We ran r2SCAN+U on SnCr2TeO8 [#65] and found that its F_vib(50 K) is 77 meV per atom, its F_vib(100 K) is 77 meV per atom, its F_vib(200 K) is 71 meV per atom, its F_vib(298 K) is 58 meV per atom, its F_vib(600 K) is -14 meV per atom and its F_vib(1000 K) is -164 meV per atom.
When the (0001) surface of LaYPd2As2 [P-3m1] (ending in half a plane of La over As) is calculated with DFT-r2SCAN, the scalar surface stress ½ Tr f (positive if tensile) is 0.4 N/m.
We ran PBEsol+DMFT at 600 K with a fixed double counting, paramagnetic on ZnFe8Nb3 [#156] and found that its paramagnetic DMFT band gap is 0.0 eV, its max. local √⟨m_z²⟩ (DMFT) is 2.66 Bohr magnetons and its maximum persistent local moment μ_loc (one Cartesian component, paramagnetic DMFT) is 2.33 Bohr magnetons.
We ran r2SCAN+rVV10 on Th4GeAsTe2 [#10] and found that its N_6d(E_F) of Th in states/(eV·Th atom) is 0.80, its N_5f(E_F) of Th in states/(eV·Th atom) is 0.44, its N_4s(E_F) of Ge in states/(eV·Ge atom) is 0.003, its N_4p(E_F) of Ge in states/(eV·Ge atom) is 0.081, its N_4s(E_F) of As in states/(eV·As atom) is 0.002 and its N_4p(E_F) of As in states/(eV·As atom) is 0.056.
We ran DFT-r2SCAN on PdRuNb6 [#200] and found that its plasma frequency is 3.61 eV, its v_F,rms is 3.55 ×10⁵ m/s and its ρλ is 15.2 ×10⁻¹⁶ Ω m².
We ran r2SCAN+rVV10 on Ni3Ge (111) (Pm-3m) on top of Al (111) (Fm-3m), fit 2 and found that its ideal work of separation is 3.35 J/m^2, its minimum distance across the interface d_min is 2.33 Å and its contact potential across the interface is 0.851 eV.
When C8H16Ba2O14 [#2] is calculated with r2SCAN+rVV10 and r2SCAN, the wavenumber ν̃ of the most intense IR line is 3550 cm⁻¹, the intensity of the strongest IR band is 3620 km/mol, the total intensity of the IR-active modes is 27812 km/mol and the highest infrared-active longitudinal optical mode frequency is 3599 cm⁻¹.
When Sn4Se5Te3 [#156] is calculated with rev-vdW-DF2, the near-Fermi-level density of states (DOS, window half-width ≈ 0.4 eV) is 0.532 states/eV per atom.
When PtHf2Zr2Se10 [#156] (-1.5% uniaxial strain along [11-20]) is calculated with r2SCAN+rVV10, the atomic volume is 24.5 Å3/atom.
When AgPd5La2 [#139] is calculated with DFT-r2SCAN, the La 5d PDOS per atom integrated over occupied states is 2.2, the normalized first moment of the occupied La 5d projected density of states about E_F is -3.23 eV, the La 4f PDOS per atom integrated over occupied states is 0.2, the normalized first moment of the occupied La 4f projected density of states about E_F is -2.85 eV, the Pd 4d PDOS per atom integrated over occupied states is 9.3 and the normalized first moment of the occupied Pd 4d projected density of states about E_F is -3.13 eV.
We ran DFT-r2SCAN on In7AuBa2 [#99] and found that its electronic DOS at the Fermi energy is 0.35 per eV per atom.
We ran r2SCAN+rVV10 on Sc2MgTe4 [#166] and found that its volumetric mass density is 5.12 g/cm3, its E_hull (compound itself excluded from the hull) is 55 meV per atom and its energy of cohesion is 4.16 eV per atom.
We ran DFT-r2SCAN on Ti6CrRu5 [Immm] and found that its mean Cr spin moment together with the spin it induces in its surroundings is 1.27 Bohr magnetons.
When AlGaTe2 [#187] is calculated with HSE06+D3, the min. optical phonon freq. at Γ (imag. as negative) is 13.31 cm⁻¹.
We ran r2SCAN+rVV10 on the (021) face of ScSe5 [#63] (terminated by Se over Se, Sc, Se and Se) and found that its Δz of surface Se (positive away from the slab center) is 0.10 Å.
We ran DFT-r2SCAN on a random solid solution of AgGa0.875Al0.125Se2 [#122] and found that its atomic volume is 24.8 Å3/atom.